crystal  space group  system  functional  result
tetragonal ordered CaSe0.25S0.75  P4/mmm  holes  r2SCAN+SOC  300 K Seebeck coefficient when doped to 1e+18 carriers per cubic centimeter 475 μV/K; 300 K Seebeck coefficient when doped to 1e+19 carriers per cubic centimeter 284 μV/K; 300 K Seebeck coefficient when doped to 1e+20 carriers per cubic centimeter 130 μV/K; 300 K Seebeck coefficient when doped to 1e+21 carriers per cubic centimeter 42 μV/K
orthorhombic NH4CuPO4·H2O  Pmn21  -  r2SCAN+U+rVV10  calculated energy gap 1.6 eV
rhombohedral Hf3MoC4  R-3m  -  DFT-r2SCAN  average atomic basin volume of hafnium from Bader analysis 10.8 Å3; average atomic basin volume of molybdenum from Bader analysis 11.8 Å3; average atomic basin volume of carbon from Bader analysis 12.7 Å3
orthorhombic MgZnV4O10  Amm2  evaluated at temperature T = 600 K  r2SCAN+U  κL along a in a single 100 nm grain 1.9 W/(m·K); lattice thermal conductivity κL of an individual 100 nm crystallite along the b axis 2.7 W/(m·K); lattice contribution to the thermal conductivity along c within one grain of size 100 nm 1.5 W/(m·K)
hexagonal IrB (iridium monoboride)  P63/mmc  -  DFT-r2SCAN  wavelength of the dip in reflectivity 600 nm; reflectance at the dip minimum 43 %
monoclinic Ti9SnO20  C2/m  substitutional Co on the Ti site  r2SCAN, against HSE06's band edges  position of the defect's donor level below E_CBM 2.87 eV; depth of the deepest Co level 1.43 eV; defect acceptor level above the valence band edge 1.08 eV
ScAlGe  P4/nmm  (100) surface, 3.9 Å film  HISS  calculated energy gap 0.0 eV
rhombohedral BeS (beryllium sulfide)  R3m  -  DFT-r2SCAN  wavenumber of the highest-lying longitudinal polar phonon 674 cm-1
trigonal Ni2WO6  P-3  -  r2SCAN+U  largest atomic magnetic moment 1.70 μB; volume magnetization μ0M 0.00 T; energy of the lowest non-ferromagnetic order relative to the ferromagnetic state -12 meV per magnetic atom
orthorhombic Co2Pt2NiAl5  Amm2  under uniaxial strain of +2.4% in the [010] direction  PBEsol+DMFT  max. long-lived d moment (PM state) 0.284 μB; highest instantaneous on-site magnetic moment of the d electrons 1.358 μB; quasiparticle mass enhancement factor m*/mb 1.355
MgB2SeS3  Cm  +2.25% biaxial strain in the (100) plane  DFT-PBEsol  cell volume per atom 18 Å^3/atom
monoclinic Sr3Pd2Sb4  C2/m  -  r2SCAN+rVV10  occupation n_4d per Pd atom 9.5; palladium 4d band centre (filled states only, Fermi level at zero) -2.88 eV; occupation n_5s per Sb atom 1.7; antimony 5s band centre (filled states only, Fermi level at zero) -9.52 eV; occupation n_5p per Sb atom 4.0; antimony 5p band centre (filled states only, Fermi level at zero) -2.74 eV